First-principles data

Task: estimate the DFT-r2SCAN result for Ge at the Ga position (Ge_Ga) in In₂GaAs₂Sb (P3̄m1, #164) (substituted fraction x = 1/4).
Answer: substitution energy 0.46 eV

Q: What does r²SCAN+SOC give for Sn at the Ca position (Sn_Ca) in CaWO₄ (I4₁/a, #88) (25% Sn-doped)?
A: The computed widest band gap in the vicinity of the Fermi level is 3.028 eV and the computed HOMO-LUMO energy gap ΔEHL is 3.028 eV.

Q: What does AM05 give for Bi₂O₂Se (I4/mmm, #139) ([001], [110] shear strain component = +3%)?
A: The min. optical phonon freq. at Γ (imag. as negative) is 49.68 cm-1.

Q: What does r²SCAN+U+rVV10 give for Ga2VBr8 (C2/m)?
A: The electron mass in a direction 4° away from the perpendicular to the b–c plane is 0.38 m_e, the me* along b is 0.57 m_e and the effective mass of electrons at an angle of 4° to the crystallographic c axis is 0.91 m_e.

Q: What does PET-OMat-S (machine-learned potential) give for a (112̄0)-oriented surface of Ti₄SnC₂Se (P6̄m2, #187) (thickness t = 6.4 Å)?
A: The surface energy γ is 1.89 J/m2.

Q: What does DFT-r2SCAN give for Co₃VSe₂S₂ (Cmm2, #35)?
A: The n-type DOS effective mass is 5.4 m_e, the effective density of states for electrons at T = 300 K is 3.2e+20 per cm³, the energy difference from the first conduction band to the next with the same spin is 0.14 eV, the hole eff. mass is 3.7 m_e, the hole DOS effective mass is 5.0 m_e and the effective density of states for holes at T = 300 K is 2.8e+20 per cm³.

Task: estimate the DFT-r2SCAN result for EuIr₂P₂ (P3₂21, #154) (T = 600 K).
Answer: lattice thermal conductivity along the a axis 2.1 W m⁻¹ K⁻¹, κL along b 2.1 W m⁻¹ K⁻¹ and lattice thermal conductivity κl in the c direction 3.9 W m⁻¹ K⁻¹

Q: What does r²SCAN shifted to the HSE06 gap give for NaNdMo₂O₈ (I4̄, #82)?
A: The ordinary refractive index at 589 nm is 2.13 and the index of refraction along c at a wavelength of 589 nm is 2.07.

Task: estimate the DFT-r2SCAN result for pyrochlore Nd₂Pt₂O₇ (T = 300 K).
Answer: ω at 50% κph accumulation (100 nm grains) 86 cm-1 and ω at 90% κph accumulation (100 nm grains) 243 cm-1

Task: estimate the DFT-r2SCAN result for NaRh₂GeAs (I4mm, #107).
Answer: plasma frequency ωp 4.13 eV, vF,rms 6.70 ×10⁵ m/s, ρ0λ product 19.7 ×10⁻¹⁶ Ω m², minimum plasma energy ħω_p 3.63 eV, maximum Drude plasma frequency 4.98 eV and ρ0λ along the best axis 15.1 ×10⁻¹⁶ Ω m²

Q: What does r²SCAN+rVV10 give for 121Sb Mössbauer spectroscopy of Ge₂Sb₂Se₅ (P3̄m1, #164)?
A: The chemical isomer shift of antimony with respect to InSb is -7.14 mm/s, the electric quadrupole interaction parameter eQV_zz for antimony is 0.68 mm/s, the EFG Vzz (Sb) is -1.56 ×10²¹ V/m² and the antimony electric field gradient (EFG) asymmetry parameter is 0.00.

Q: What does PET-OMat-S (machine-learned potential) give for GdPd₂Ga₃ (P6/mmm, #191)?
A: The Voigt–Reuss–Hill shear modulus is 48.96 GPa, the polycrystalline Young's modulus (Hill) is 126.5 GPa, the elastic stiffness constant C11 is 153.3 GPa, the elastic stiffness constant C12 is 64.95 GPa, the elastic stiffness constant C13 is 69.42 GPa and the elastic stiffness constant C33 is 206.0 GPa.